Simulation summary

r²SCAN+rVV10 gives CrTaF<sub>6</sub> in Fm-3m a mean density of states in a window of roughly ±0.2 eV centred on E<sub>F</sub> of 1.252 states/eV per atom, a spin polarization near the Fermi level of -22.91 % and a maximum spin magnetic moment on a single atom of 3.783 Bohr magnetons.
DFT-HSE06 predicts that MgZr6Sn in P-6m2 has a mean density of states in a window of roughly ±0.2 eV centred on E<sub>F</sub> of 0.475 states/eV per atom.
DFT-PBEsol predicts that the (10-10) surface plane of SrMg<sub>2</sub>Au<sub>4</sub>Al in R-3m (3.9 Å thin film) has a mean density of states in a window of roughly ±0.2 eV centred on E<sub>F</sub> of 0.575 states/eV per atom.
SG4 predicts that ZrNbCSi in P-3m1 has a mean density of states in a window of roughly ±0.2 eV centred on E<sub>F</sub> of 0.373 states/eV per atom.
AM05 gives Y<sub>5</sub>PtZn<sub>4</sub> in P4/mmm a mean density of states in a window of roughly ±0.2 eV centred on E<sub>F</sub> of 0.867 states/eV per atom.
DFT-r2SCAN gives ZnNi<sub>5</sub> in Cmmm a mean density of states in a window of roughly ±0.2 eV centred on E<sub>F</sub> of 0.948 states/eV per atom, a spin polarization near the Fermi level of -61.16 % and a maximum spin magnetic moment on a single atom of 0.618 Bohr magnetons.
MS-B86bl gives Sr<sub>2</sub>CdAu in Amm2 a mean density of states in a window of roughly ±0.2 eV centred on E<sub>F</sub> of 0.694 states/eV per atom and a Fermi-surface average of v<sub>F</sub> of 4.338 10⁵ m/s.
HISS gives Y3IrAl3SnGe in P-6 a mean density of states in a window of roughly ±0.2 eV centred on E<sub>F</sub> of 0.198 states/eV per atom.
r²SCAN+SOC predicts that TaNi in P4/nmm (under biaxial strain of +1.5% in the (001) plane, other dimensions fixed) has a mean density of states in a window of roughly ±0.2 eV centred on E<sub>F</sub> of 0.527 states/eV per atom, a Fermi-surface average of v<sub>F</sub> of 4.455 10⁵ m/s, a strain energy E<sub>s</sub> of 9.631 meV/atom and an average in-plane stress (tensile positive) of 6.977 GPa.
DFT-r2SCAN predicts that CsCl-type AgZn has a mean density of states in a window of roughly ±0.2 eV centred on E<sub>F</sub> of 0.235 states/eV per atom and a Fermi-surface average of v<sub>F</sub> of 15.23 10⁵ m/s.
DFT-HSE06 gives the (001) surface plane of SrIr<sub>4</sub>Ga<sub>2</sub>Ge<sub>4</sub> in I-42m (4.5 Å thin film) a mean density of states in a window of roughly ±0.2 eV centred on E<sub>F</sub> of 0.556 states/eV per atom.
DFT-HSE06 predicts that BaCaN<sub>4</sub> in C2 (-1% biaxial strain parallel to (001)) has a mean density of states in a window of roughly ±0.2 eV centred on E<sub>F</sub> of 0.333 states/eV per atom.
DFT-r2SCAN gives Hf<sub>6</sub>NiAl<sub>2</sub> in P-62m a mean density of states in a window of roughly ±0.2 eV centred on E<sub>F</sub> of 0.865 states/eV per atom.
HSEsol predicts that MoMnFeAl in P4mm (+3.6% biaxial strain in the (100) plane, other dimensions held) has a mean density of states in a window of roughly ±0.2 eV centred on E<sub>F</sub> of 0.209 states/eV per atom, a Fermi-surface average of v<sub>F</sub> of 3.742 10⁵ m/s, a strain energy E<sub>s</sub> of 53.46 meV/atom and an average in-plane stress (tensile positive) of 18.04 GPa.
DFT-HSE06 gives AuPd<sub>4</sub>Sb in R-3m a mean density of states in a window of roughly ±0.2 eV centred on E<sub>F</sub> of 0.277 states/eV per atom.
DFT-HSE06 predicts that AgInGa<sub>5</sub> in P4/mmm has a mean density of states in a window of roughly ±0.2 eV centred on E<sub>F</sub> of 0.254 states/eV per atom.